L10 PtNi (space group P4/mmm, no. 123), iridium-for-platinum substitution (Ir_{Pt}), 1 of 16 replaced / DFT (PBEsol) / average DOS within approximately ±0.4 eV of the Fermi level 1.551 states/eV per atom / spin polarization ratio near the Fermi energy -24.97 % / largest local magnetic moment (spin contribution) 0.644 μ_B
Zr₃HfS₂Se₄Te₂ (space group Cm, no. 8) / rVV10 / average DOS within approximately ±0.4 eV of the Fermi level 0.173 states/eV per atom / isotropic shear modulus μ (Hill approximation) 19.51 GPa / Hill-averaged Young's modulus 48.33 GPa / frequency of the highest optical mode at Γ in the computed cell 282.7 cm^-1 / mixing enthalpy with respect to Pm Zr₂SSe₂Te and Pm Hf₂SSe₂Te 1.177 meV atom⁻¹ / isotropic Poisson ratio (VRH) 0.239
SnPtBa (space group P6̄m2, no. 187) / HSE06 hybrid DFT / average DOS within approximately ±0.4 eV of the Fermi level 0.698 states/eV per atom
YCaSeS (space group P4mm, no. 99), (4+4) SL / HSE06 hybrid DFT / average DOS within approximately ±0.4 eV of the Fermi level 0.260 states/eV per atom
SnTe₂ (space group P4₂/nmc, no. 137) / DFT-LDA (remark: doubtful: it relaxed to a cell whose proportions differ from the given one's by over 8%) / average DOS within approximately ±0.4 eV of the Fermi level 0.326 states/eV per atom / isotropic shear modulus μ (Hill approximation) 8.75 GPa / Hill-averaged Young's modulus 24.17 GPa / single-crystal elastic constant C11 51.90 GPa / single-crystal elastic constant C12 27.67 GPa / single-crystal elastic constant C13 28.95 GPa
Ta2Co3NiSi6 (space group R3m), at 12 GPa / vdW-DF-C09 / average DOS within approximately ±0.4 eV of the Fermi level 0.342 states/eV per atom
PdTi₂Si₂ (space group P4/mbm, no. 127), neutral silicon-on-palladium antisite defect (Si_{Pd}), supercell of 30 atoms / MS-B86bl / average DOS within approximately ±0.4 eV of the Fermi level 0.579 states/eV per atom
SnAu₄GeSb₂ (space group Imma, no. 74), Imma configuration, 46% heteroatomic pairs / vdW-DF-C09 / average DOS within approximately ±0.4 eV of the Fermi level 0.416 states/eV per atom
RhNb (space group Pmma, no. 51), nickel-for-rhodium substitution (Ni_{Rh}) (site 2 of 2), 1 of 12 replaced / DFT (PBEsol) (remark: doubtful: the average over energy may be far from the value at the Fermi level itself, and can even change the other way) / average DOS within approximately ±0.4 eV of the Fermi level 0.872 states/eV per atom
Bi₃In₃Se₇S (space group R3m, no. 160) / HSE06 hybrid DFT / average DOS within approximately ±0.4 eV of the Fermi level 0.211 states/eV per atom
Mo₉VTi₂ (space group Immm, no. 71) / r2SCAN meta-GGA / average DOS within approximately ±0.4 eV of the Fermi level 0.673 states/eV per atom / frequency of the highest optical mode at Γ in the computed cell 301.6 cm^-1 / mixing enthalpy with respect to Fm3̄m VMo₃ and Fm3̄m TiMo₃ -3.892 meV atom⁻¹
CoTiNi2N (space group P4/mmm) / r2SCAN meta-GGA (remark: doubtful) / average DOS within approximately ±0.4 eV of the Fermi level 0.884 states/eV per atom / spin polarization ratio near the Fermi energy -58.11 % / frequency of the highest optical mode at Γ in the computed cell 641.6 cm^-1 / largest local magnetic moment (spin contribution) 1.376 μ_B
AgAuHf (space group I4mm, no. 107) / r2SCAN meta-GGA / average DOS within approximately ±0.4 eV of the Fermi level 0.449 states/eV per atom
Hf2Pt2S2Te5Se (space group Cm) / DFT (PBEsol) / average DOS within approximately ±0.4 eV of the Fermi level 0.266 states/eV per atom / isotropic shear modulus μ (Hill approximation) 25.21 GPa / Hill-averaged Young's modulus 63.25 GPa / isotropic Poisson ratio (VRH) 0.254 / longitudinal acoustic velocity (polycrystalline average) 2.954 km s⁻¹ / polycrystalline shear wave velocity 1.695 km s⁻¹
CrAs₂ (space group Pnnm, no. 58), udud magnetic order / r2SCAN meta-GGA / average DOS within approximately ±0.4 eV of the Fermi level 0.351 states/eV per atom / largest local magnetic moment (spin contribution) 1.901 μ_B / total energy with respect to the solution started from parallel spins 91.27 meV per Cr atom
Mg2YSi2 (space group P4/mmm) / AM05 / average DOS within approximately ±0.4 eV of the Fermi level 0.328 states/eV per atom
Mo10Si5P (space group C2) / OFR2 / average DOS within approximately ±0.4 eV of the Fermi level 0.718 states/eV per atom
TiMo2GaC2 (space group P63/mmc) / DFT (PBEsol) / average DOS within approximately ±0.4 eV of the Fermi level 0.432 states/eV per atom
Nb8MoW (space group P-1) / DFT (PBEsol) / average DOS within approximately ±0.4 eV of the Fermi level 1.127 states/eV per atom / isotropic shear modulus μ (Hill approximation) 44.23 GPa / Hill-averaged Young's modulus 123.6 GPa / frequency of the highest optical mode at Γ in the computed cell 226.7 cm^-1 / mixing enthalpy with respect to I4/m Nb₄Mo and I4/m Nb₄W 0.475 meV atom⁻¹ / isotropic Poisson ratio (VRH) 0.398
hexagonal VB₂ / HSE06 hybrid DFT / average DOS within approximately ±0.4 eV of the Fermi level 0.273 states/eV per atom
Cd₄Rh₇PdBa₄ (space group Cm, no. 8) / r²SCAN+D3(BJ) / average DOS within approximately ±0.4 eV of the Fermi level 0.782 states/eV per atom
Mo₃W₃Ta₂ (space group Pmm2, no. 25), neutral tungsten-on-tantalum antisite defect (W_{Ta}) (next to 4 Mo, 4 Ta and 6 W), supercell of 32 atoms / DFT (PBEsol) / average DOS within approximately ±0.4 eV of the Fermi level 0.458 states/eV per atom
Nb5RuSiGe (space group P-4m2), 2 + 2 superlattice / r2SCAN meta-GGA / average DOS within approximately ±0.4 eV of the Fermi level 0.466 states/eV per atom
WMo₂Ta₆Ti₃ (space group Immm, no. 71) / r²SCAN+SOC / average DOS within approximately ±0.4 eV of the Fermi level 1.100 states/eV per atom